Computed values

We ran r2SCAN+rVV10 on C16H14N4O6 (C2/c) and found that its E_above_hull is 230 meV atom⁻¹, its cohesion energy is 5.12 eV/atom and its theoretical density is 1.67 g/cm³.
We ran DFT (r2SCAN) on Sr2Rh5InB2 (P4/mbm) and found that its maximum ρλ over the transport axes is 20.6 ×10⁻¹⁶ Ω m².
When La5NiSn2 (Pbam) is calculated with DFT (r2SCAN), the G-modulus is 22.6 GPa, the Young's modulus is 58.8 GPa, the Poisson's ratio is 0.30, the theoretical density is 6.47 g/cm³, the incompressibility K is 46.9 GPa and the universal elastic anisotropy index is 0.82.
When Ag2CuSO3F4 (P1) is calculated with DFT (r2SCAN) (remark: the magnetic order is undecided), the largest site-resolved magnetic moment is 0.72 Bohr magnetons, the saturation magnetisation μ_0M_s is 0.08 T and the energy advantage of parallel spin alignment over the best alternative arrangement is -1 meV per magnetic atom.
We ran DFT (r2SCAN) on LiPdGa2 (Fm-3m) and found that its small-sphere absorption in water over the 400–700 nm range is 14 μm²/μm³ and its small-sphere absorption in water over the 700–1350 nm range is 5.9 μm²/μm³.
We ran DFT (r2SCAN) on MgPd4Sn5 (C2/m) and found that its Pd 4d orbital occupancy per atom is 9.4, its band center ε_4d − EF of occupied Pd states is -3.70 eV, its Sn 5s orbital occupancy per atom is 1.5, its band center ε_5s − EF of occupied Sn states is -7.63 eV, its Sn 5p orbital occupancy per atom is 2.6 and its band center ε_5p − EF of occupied Sn states is -3.73 eV.
We ran r2SCAN with HSE06 band edges on the point defect In_Ca in CaInF5 (C2/c) and found that its E_ZPL (hole capture, initial charge -1) is 5.53 eV, its Franck-Condon shift dFC for capture of a hole by a center of charge -1 is 1.94 eV, its average vibrational quantum for hole capture by a center of charge -1 is 38 meV, its lower limit on the Huang–Rhys factor for hole capture by a center of charge -1 is 50.8, its classical hole capture barrier from the configuration coordinate diagram (initial charge -1) is 1.66 eV and its free-to-bound emission peak (radiative hole capture, initial q = -1) is 3.59 eV.
We ran r2SCAN + SOC on Cu2ZnSnTe3Se (Cm) (remark: The undoped crystal's own electrons and holes change the coefficient by 10 μV/K or more up to 10²⁰ per cm³ at 300 K, up to 10²⁰ at 600 K and up to 10²⁰ at 900 K, and the second set's often at heavier doping and lower temperature too. Those values, of which some even have their sign reversed, hang on the overlap, and on giving electrons and holes the same relaxation time. r2SCAN can close a real gap. HSE06 gives these bands a gap of 0.27 eV) and found that its thermoelectric power of the undoped crystal at room temperature is 5 uV/K, its thermoelectric power of the undoped crystal at 600 K is -7 uV/K and its thermoelectric power of the undoped crystal at 900 K is -11 uV/K.